First-principles data

monoclinic Ga2Mg2BaN4 [#8], T = 300 K | DFT (r2SCAN) | cubic force at classical thermal amplitudes (% of harmonic) 16 | percent of heat-carrying phonon scattering due to four-phonon processes 5 | Wigner coherence term as a percentage of total κ_L 2
trigonal Zn5MgTe6 [#156], +1.6% isotropic strain within the (10-10) plane | hybrid DFT (HSE06) | calculated min. direct gap 2.074 eV